Calculated properties

HISS run on TiCu2Zn [F-43m] finished: unit cell volume = 211.7 Å³, number of formula units Z = 4
DFT-PBE run on NbAs2 [#139] finished: unit cell volume = 102.7 Å³, number of atoms in the cell = 6, volume per atom = 17.11 Å³
r2SCAN+U run on CuScTi4O10 [#12] finished: unit cell volume = 793.6 Å³, number of atoms in the cell = 64
DFT-r2SCAN run on Hf2BO [#166] finished: unit cell volume (hexagonal axes, Z = 3) = 155.2 Å³
r2SCAN+rVV10 run on WAl [Cmmm] finished: unit cell volume (4 atoms) = 60.56 Å³, volume per atom = 15.14 Å³
SevenNet-l3i5 (machine-learned potential) run on Rb2TeBrCl5 [Cm] finished: unit cell volume (18 atoms) = 614.2 Å³
PBE0-1/3 run on NaTbTe2 [#166] finished: unit cell volume (hexagonal axes) = 382.4 Å³, number of atoms in the cell = 12
LAK run on YSc2In2N5 [#160] finished: unit cell volume (hexagonal axes) = 385.7 Å³, number of atoms in the cell = 30
DFT-PBEsol run on Hg6S2SeTe3 [#156] finished: unit cell volume = 366.3 Å³, number of atoms in the cell = 12
EAM (force field) run on FeAl [#166] finished: unit cell volume (hexagonal axes) = 80.72 Å³, number of formula units Z = 3
DFT-PBEsol run on RbCuCrTe2 [#119] finished: unit cell volume = 270.6 Å³, number of formula units Z = 2
r2SCANh run on LiLa12Ag3Ge4S28 [#143] finished: unit cell volume = 1113 Å³, number of formula units Z = 1
DFT-HSE06 run on Gd3Lu5Sc2H10O10 [#115] finished: unit cell volume (Z = 1) = 345.9 Å³
r2SCAN+rVV10 run on Hg2AlBr4 [#2] finished: unit cell volume = 427.0 Å³, number of atoms in the cell = 14
PET-MAD-S 1.6 (machine-learned potential) run on MgZn3SSe3 [Pmm2] finished: unit cell volume = 181.7 Å³, number of atoms in the cell = 8
DFT-PBEsol run on MgZrIrAl [#216] finished: unit cell volume (16 atoms) = 261.5 Å³